Computed values

Fe2NiPd6 intermetallic (Fmmm, orthorhombic) was studied in r2SCAN + spin-orbit coupling, where its spin magnetisation equals 0.89 T.